Computed values

BeMn2N2 [I4/mmm] / DFT-r2SCAN / net magnetic moment: 0.00 μB per formula unit
Co2Fe3Rh [Pmma] / DFT (LDA) (remark: another spin order may be lower) / net magnetic moment: 13.12 μB per formula unit
CoFe4Ni2Pt [P4/mmm] / vdW-DF (remark: another spin order may be lower) / net magnetic moment: 13.42 μB per formula unit
barium hexafluoroiridate(IV) [R-3] / DFT-r2SCAN (remark: the magnetic order is undecided) / net magnetic moment: 1.00 μB per formula unit
RbMoBr6 [R-3m] / DFT-r2SCAN / net magnetic moment: 1.00 μB per formula unit
CoCrLuSi2 [P4/nmm] / DFT-r2SCAN / net magnetic moment: 0.00 μB per formula unit
ZrTiVS6 [Cm] / rVV10 (remark: another spin order may be lower) / net magnetic moment: 1.00 μB per formula unit
CdMn3O4 [R-3m] / PBEsol+SOC / net magnetic moment: 0.00 μB per formula unit
F6Tl2V [C2/m] / r²SCAN+U (remark: the magnetic order is undecided) / net magnetic moment: 1.00 μB per formula unit
FeNi [C2/m] / DFT-r2SCAN / net magnetic moment: 3.45 μB per formula unit
NdNi2P2 [I4/mmm] / MS-PBEl (remark: doubtful: the cell isn't fully relaxed; other calculations of this phase find no net moment) / net magnetic moment: 3.10 μB per formula unit
lithium aluminate [P4/nmm] / DFT-r2SCAN / net magnetic moment: 0.00 μB per formula unit